Computed values

formula & symmetry & theory & result \\
\hline
Ag6AsPS8 & Pm & r2SCAN+D4 & unit-cell volume 343.1 Å³; number of formula units Z 1 \\
S$_{3}$SnTa$_{2}$Te$_{3}$ & Cm & optPBE-vdW & unit-cell volume 475.1 Å³; number of formula units Z 2 \\
LaPSbY & R3m & PBEsol & unit-cell volume (hexagonal axes, 12 atoms) 329.2 Å³ \\
TiSiC2 & P3m1 & N12 & unit-cell volume 44.88 Å³; number of atoms in the cell 4 \\
AsF$_{4}$Li & C2 & r2SCAN & unit-cell volume (12 atoms) 187.4 Å³ \\
ScWGe2 & P21/m & r2SCAN & unit-cell volume (8 atoms) 135.0 Å³; volume per atom 16.87 Å³ \\
Co$_{8}$Cu$_{6}$FeRu & Fmmm & PBEsol & unit-cell volume 706.8 Å³; number of atoms in the cell 64 \\
InLu$_{3}$S$_{6}$ & R3 & PBEsol & unit-cell volume (hexagonal axes, 30 atoms) 685.2 Å³ \\
Ca$_{2}$CuMo & Pmma & r2SCAN & unit-cell volume (Z = 20) 2158 Å³; volume per atom 26.98 Å³ \\
ZnTe & R3m & optB86b-vdW & unit-cell volume (hexagonal axes, Z = 3) 172.4 Å³ \\
CuNi$_{2}$Sc$_{3}$ & P$\bar{3}$m1 & PBEsol & unit-cell volume (12 atoms) 187.7 Å³ \\
TaNbSi & P-62m & r2SCAN & unit-cell volume 147.0 Å³; number of formula units Z 3; volume per atom 16.33 Å³ \\
Ba2SrSc & P4mm & LDA & unit-cell volume (4 atoms) 167.8 Å³ \\
AgO$_{6}$ScTi$_{2}$ & I$\bar{4}$2m & PBE & unit-cell volume (Z = 2) 220.7 Å³ \\
CuSiSr & P$\bar{6}$m2 & WC & unit-cell volume 66.19 Å³; number of atoms in the cell 3 \\
C$_{2}$Cl$_{5}$N & P3m1 & r2SCAN+D4 & unit-cell volume 219.5 Å³; number of atoms in the cell 8 \\
chalcopyrite CaGeN$_{2}$ & - & r2SCAN & unit-cell volume (Z = 4) 210.2 Å³ \\
Al$_{2}$Pt$_{2}$TaV & P$\bar{4}$m2 & HSE06 & unit-cell volume 104.4 Å³; number of formula units Z 1; volume per atom 17.40 Å³ \\
CoNiPtTi & Pmmm & r2SCAN & unit-cell volume 50.84 Å³; number of formula units Z 1 \\
Rh$_{2}$Y$_{2}$Zn & Immm & PBEsol & unit-cell volume (10 atoms) 192.8 Å³ \\
Ga$_{6}$HfV$_{5}$ & Cmmm & r2SCAN & unit-cell volume (24 atoms) 359.3 Å³ \\
F$_{6}$PdPt & R$\bar{3}$ & PET-OMat-S (machine-learned potential) & unit-cell volume (hexagonal axes) 334.3 Å³; number of formula units Z 3 \\
Na$_{6}$OTe$_{2}$ & P$\bar{3}$m1 & r2SCAN+D4 & unit-cell volume (Z = 1) 207.0 Å³ \\
BaSi2-type BaGe$_{2}$ & - & r2SCANh & unit-cell volume (24 atoms) 734.9 Å³ \\
LuNiGa5 & P4/mmm & optB86b-vdW & unit-cell volume (7 atoms) 117.2 Å³ \\
Cu$_{2}$Hg$_{2}$Se$_{5}$Si & C2 & r2SCAN+rVV10 & unit-cell volume 3736 Å³; number of atoms in the cell 160 \\
AlAsGa$_{2}$InPSb$_{2}$ & Cm & AM05 & unit-cell volume (16 atoms) 421.9 Å³; volume per atom 26.37 Å³ \\
Ru$_{3}$Sb$_{2}$Ti$_{2}$ & R3m & r2SCAN & unit-cell volume (hexagonal axes, 21 atoms) 352.6 Å³ \\
perovskite-type NbO$_{3}$Rb & Amm2 & PET-MAD-S 1.6 (machine-learned potential) & unit-cell volume (10 atoms) 138.9 Å³ \\
Cl$_{2}$CsIn & R$\bar{3}$m & r2SCAN+rVV10 & unit-cell volume (hexagonal axes) 434.8 Å³; number of formula units Z 3; volume per atom 36.23 Å³ \\
BiO$_{6}$Sr$_{2}$Ta & C2/m & r2SCAN & unit-cell volume 295.6 Å³; number of formula units Z 2; volume per atom 14.78 Å³ \\
Pt$_{3}$S$_{8}$W & P$\bar{3}$m1 & r2SCAN+rVV10 & unit-cell volume 227.4 Å³; number of formula units Z 1; volume per atom 18.95 Å³ \\